Crystal & Space group & System & Method & Result \\
\hline
RbTl3Cl4 & Cmmm & - & r2SCAN+rVV10 & density-of-states mass of conduction electrons 0.76 m₀; conduction band effective density of states N$_{c}$ at 300 K 1.6e+19 per cm³; CB1–CB2 separation 0.30 eV; effective hole mass 0.49 m₀; effective hole mass for density of states calculations 0.74 m₀; valence band effective density of states N$_{v}$ at 300 K 1.6e+19 per cm³ \\
Zr$_{3}$TeBr$_{7}$ & P3m1 & - & r2SCAN+rVV10 shifted to the HSE06 gap & theoretical E$_{onset}$ − E$_{g}$ 0.15 eV; direct absorption edge (α = 10 μm⁻¹) 1.65 eV; optical absorption coefficient for vertical transitions at a wavelength of 589 nm 4.4 per μm; η$_{max}$ of an ideal 0.5 μm thick solar cell (direct transitions only) 23.3 % \\
Ag$_{3}$GeF$_{8}$ & C222 & - & r2SCAN & Weiss temperature θ$_{W}$ 119 K \\
La3Sc5O12 & Ia-3d & - & r2SCAN & shear modulus 63 GPa; Young's modulus 163 GPa \\
C5H5ClN2 & P21/c & - & r2SCAN+rVV10 & 2p orbital population per C atom (occupied states) 2.7; occupied C 2p band centre relative to the VBM -5.61 eV; 1s orbital population per H atom (occupied states) 0.6; occupied H 1s band centre relative to the VBM -6.87 eV; 2p orbital population per N atom (occupied states) 3.9; occupied N 2p band centre relative to the VBM -4.86 eV \\
IrFe$_{2}$Ti & F$\bar{4}$3m & - & PBEsol & average DOS within approximately ±0.4 eV of the Fermi level 0.561 states/eV per atom; spin polarization near the Fermi level -22.25 %; maximum spin magnetic moment on a single atom 2.879 μB \\
211 MAX phase AlTa$_{2}$C & - & - & HSE06, corrected for spin-orbit coupling & formation energy -0.65 eV atom⁻¹ \\
Mg3Pb4S7 & R-3m & +2.25% uniaxial strain along [0001] & r2SCAN & lowest zone-center optical phonon frequency (negative if imaginary) 29.34 1/cm \\